{"formula": "Heusler Co2VGa", "xc": "r2SCAN", "mean Bader basin volume (Co) [Å³]": 12.5, "mean Bader basin volume (V) [Å³]": 9.6, "mean Bader basin volume (Ga) [Å³]": 12.1}
{"formula": "NbCrN/InGaP2(110) Schottky contact", "xc": "r²SCAN with HSE06 band edges", "remark": "this method failed its lab check", "electron barrier [eV]": 0.63, "hole barrier [eV]": 1.11}
{"formula": "CuCo2(AsO4)2", "sg": "P-1, triclinic", "xc": "r²SCAN+U", "mean spins with what they induce (Cu) [μB]": 1, "mean spins with what they induce (Co) [μB]": 3}
{"formula": "Fe2OBr3", "sg": "C2/m, monoclinic", "xc": "r²SCAN+U+rVV10", "energy above hull [meV/atom]": 140, "density [g/cm³]": 4.65}
{"formula": "LiTaF6", "sg": "R-3, rhombohedral", "xc": "HSE06", "electronic permittivity": 2.07, "refractive index": 1.44, "birefringence": 0.001, "reflectance below the gap": 0.032, "electronic polarisability [Å³ per formula unit]": 6.66}
{"formula": "La3PdZn", "sg": "C2/m, monoclinic", "xc": "r2SCAN", "plasma frequency [eV]": 2.25, "rms Fermi velocity [×10⁵ m/s]": 2.46, "resistivity times mean free path [×10⁻¹⁶ Ω m²]": 25.7, "lowest plasma frequency [eV]": 1.79, "highest plasma frequency [eV]": 2.71, "resistivity times mean free path along best axis [×10⁻¹⁶ Ω m²]": 19.7}
{"formula": "PdPt7Cu4", "sg": "P-3m1, trigonal", "xc": "r2SCAN", "nearest neighbours (Pt–Cu) [Å]": 2.63, "nearest neighbours (Pd–Pd) [Å]": 2.72}
{"formula": "PtSiS", "sg": "Pbca, orthorhombic", "xc": "r2SCAN", "mean Bader basin volume (Pt) [Å³]": 22.3, "mean Bader basin volume (Si) [Å³]": 8.4, "mean Bader basin volume (S) [Å³]": 19.2}
{"formula": "Pd4Ag2ZnHg", "sg": "P4/mmm, tetragonal", "xc": "r2SCAN", "volume [Å³ per atom]": 16.0}
{"formula": "Rb2PbCr2O8", "sg": "R-3m, rhombohedral", "xc": "r2SCAN", "bulk modulus [GPa]": 43}
{"formula": "beta-SrSi2", "sg": "I41/amd, tetragonal", "xc": "HSE06 with spin–orbit coupling", "undoped Seebeck coefficient (300 K) [μV/K]": -1, "undoped Seebeck coefficient (600 K) [μV/K]": -3, "undoped Seebeck coefficient (900 K) [μV/K]": -3}
{"formula": "α-CaAlF5", "sg": "C2/c", "case": "(11-2) surface", "xc": "r²SCAN+rVV10", "surface ionization energy [eV]": 8.84}